Computed values

LiGaGe-type LiSbZn was studied in r²SCAN, where its no equals 3.746 and its refractive index for polarisation parallel to the c-axis equals 3.902.
Within r²SCAN, AuPSi (R3m, no. 160) is found to have a no of 3.429 and a refractive index for polarisation parallel to the c-axis of 3.594.